First-principles data

CsVI₃ (cesium vanadium iodide) in P6₃/mmc
functional: DFT-r2SCAN
remark: not the ground state
magnetic moment: 3.0 μB per formula unit

MgCuZn₃O₅ (magnesium copper zinc oxide) in Imm2
functional: DFT-PBEsol
remark: another spin order may be lower
magnetic moment: 0.98 μB per formula unit

Pb₂FeNbO₆ (lead iron niobium oxide) in P4/mmm
functional: DFT-HSE06
remark: another spin order may be lower
magnetic moment: 5.0 μB per formula unit

ScOs₃B₄ (scandium osmium boride) in Cmcm
functional: DFT-PBE
magnetic moment: 0.00 μB per formula unit

NaBi₂FeO₆ (sodium bismuth iron oxide) in R3
functional: r2SCAN+U
magnetic moment: 0.00 μB per formula unit

TlGdI4 in P-1
functional: r2SCAN+rVV10
magnetic moment: 7.00 μB per formula unit

SnMoSc₄B₈Sb in P3m1
functional: DFT-r2SCAN
magnetic moment: 0.00 μB per formula unit

cubic VBaO₃
functional: r2SCAN+U
magnetic moment: 1.0 μB per formula unit

Cs₂MgH₄ (cesium magnesium hydride) in Pnma
functional: r2SCAN+rVV10
magnetic moment: 0.00 μB per formula unit

PtICl in P-1
functional: r2SCAN+rVV10
magnetic moment: 0.00 μB per formula unit

Na₄WO₅ (sodium tungsten oxide) in C2/c
functional: DFT-r2SCAN
magnetic moment: 0.00 μB per formula unit

ScCoC₂ (scandium cobalt carbide) in Amm2
functional: DFT-r2SCAN
magnetic moment: 0.00 μB per formula unit